[r²SCAN+rVV10] Y4MgS7 (Cm, no. 8): calculated density = 3.82 g/cc, signed distance to the hull of all other phases (positive above) = 18 meV atom⁻¹, E_coh per atom = 5.68 eV/atom
[LDA] Ir2ZnAl (Pm-3m, no. 221) (remark: doubtful): DOS near E_F (about ±0.4 eV) = 0.278 states/eV per atom
[r²SCAN] Sc3TiPt12 (P4/mmm, no. 123): reflectivity for light of wavelength 450 nm = 61 %, reflectivity for light of wavelength 550 nm = 60 %, reflectivity for light of wavelength 633 nm = 56 %, reflectivity for light of wavelength 650 nm = 56 %
[r²SCAN+rVV10 shifted to the HSE06 gap] WMo3Se8 (P-6m2): n(0) = 3.57, electronic dielectric constant = 12.7, refractive index at 589 nm = 4.32, long-wavelength refractive-index anisotropy = 0.732, birefringence at 589 nm = 1.346, direct absorption edge (α = 1 μm⁻¹) = 1.83 eV
[r²SCAN+rVV10] R-3m Sb2Te3(0001) on Pnma YScO3(110): work of separation = 0.35 J/m^2, shortest interatomic distance across the interface = 3.09 Å, interface dipole = 0.41 eV
[GLLB-SC] zinc-blende aluminium nitride: calculated VBM–CBM gap = 6.00 eV [lab value: band gap = 5.34 eV (zinc blende, indirect)]
[r²SCAN + SOC] kanonaite (MnAlSiO5): magnetic anisotropy constant K = 0.65 MJ/m³, E_MCA = 0.37 meV per magnetic atom
[r²SCAN, against HSE06's band edges] M'-YTaO4 (P2/c), W on Ta's site: donor ionization energy ΔE_D from the conduction band edge = 1.83 eV, acceptor energy level E_A measured from the top of the valence band = 4.72 eV, depth ΔE of the deepest defect level from the closer of E_c and E_v = 1.83 eV, defect emission peak energy = 2.99 eV, classical capture barrier = 2.63 eV
[r²SCAN+U+rVV10] MoBr3 (P63/mcm), at 300 K: cubic force at classical thermal amplitudes (% of harmonic) = 19, percentage contribution of four-phonon processes to the scattering of heat-carrying phonons = 26, off-diagonal contribution to lattice thermal conductivity in percent = 1
[dielectric-dependent PBE0] 4H-SiC channel with a Si0.9B0.1O0.78N0.78 dielectric (remark: a learned potential made the glass): calculated insulator band gap = 5.994 eV
[GGA-PBEsol] MgY2F8 (C2/m, no. 12): mean atomic volume = 12.9 Å^3/atom
[r²SCAN] Ca3Ir2Sn4 (C2/m, no. 12): Fermi-level DOS projected onto Ca 3d orbitals (per eV per Ca atom) = 0.26, Fermi-level DOS projected onto Ir 5d orbitals (per eV per Ir atom) = 0.47, Fermi-level DOS projected onto Sn 5s orbitals (per eV per Sn atom) = 0.043, Fermi-level DOS projected onto Sn 5p orbitals (per eV per Sn atom) = 0.36
[r²SCAN+rVV10] RbAgHCl3 (C2/m, no. 12): hull distance = 89 meV atom⁻¹, E_coh per atom = 2.85 eV/atom, calculated density = 3.27 g/cc
[r²SCAN] Zr2BiP (R3m, no. 160): number of electrons in occupied 3p states per P atom = 3.7, P 3p-band center vs. E_F (occupied states) = -4.27 eV
[r²SCAN] Sc6GaSe3S2 (C2/m, no. 12): electric field gradient (EFG) V_zz at gallium nuclei = 3.17 ×10²¹ V/m², quadrupole asymmetry parameter for gallium = 0.21, magnitude of the Ga quadrupole coupling constant = 13.1 MHz, max. NQR freq. (Ga) = 6.61 MHz, electric field gradient (EFG) V_zz at sulfur nuclei = 0.25 ×10²¹ V/m², quadrupole asymmetry parameter for sulfur = 0.92
[r²SCAN] Sc2SbSe (Pmmn, no. 59): Fermi-level DOS projected onto Sc 3d orbitals (per eV per Sc atom) = 0.76, Fermi-level DOS projected onto Sb 5s orbitals (per eV per Sb atom) = 0.001, Fermi-level DOS projected onto Sb 5p orbitals (per eV per Sb atom) = 0.074, Fermi-level DOS projected onto Se 4p orbitals (per eV per Se atom) = 0.041
[r²SCAN] NaHg2 (P6/mmm, no. 191): electric field gradient (EFG) V_zz at sodium nuclei = 0.53 ×10²¹ V/m², quadrupole asymmetry parameter for sodium = 0.00, magnitude of the Na quadrupole coupling constant = 1.35 MHz, max. NQR freq. (Na) = 0.673 MHz
[r²SCAN+rVV10] K4HfSe4 (P4_2/nmc, no. 137): electron density-of-states effective mass = 0.61 m_e, N_C (300 K) = 1.2e+19 cm^-3, energy difference between the first and second conduction bands = 0.28 eV, hole effective mass = 3.2 m_e, hole DOS effective mass = 2.9 m_e, effective density of states at the valence band edge at room temperature = 1.2e+20 cm^-3
[r²SCAN] zircon-type hafnium(IV) silicate (I4_1/amd, no. 141), Mg_i diffusion, doubly positive: ΔE_m ([0 0 1] direction) = 0.35 eV, E_m (3D, upper bound) = 2.18 eV
[r²SCAN+rVV10] potassium hexaiodotechnetate (P2_1/c, no. 14), evaluated at temperature T = 300 K: ω at 50% κ_ph accumulation = 16 1/cm, ω at 90% κ_ph accumulation = 101 1/cm
[GGA-PBEsol] In4Al3P6As (R3m, no. 160): mean atomic volume = 23.6 Å^3/atom
[r²SCAN] Ti2RhC (R-3m, no. 166): reflectivity for light of wavelength 450 nm = 50 %, reflectivity for light of wavelength 550 nm = 51 %, reflectivity for light of wavelength 633 nm = 52 %, reflectivity for light of wavelength 650 nm = 52 %
[r²SCAN] Ti5Zn2Ga5 (C2/m, no. 12): small-sphere absorption in water over the 400–700 nm range = 14 μm²/μm³, small-sphere absorption in water over the 700–1350 nm range = 4.8 μm²/μm³
[r²SCAN] NbAuGa (P2_1/m, no. 11): ε′(633 nm) = 5.6, imaginary part of the dielectric constant at a wavelength of 633 nm = 24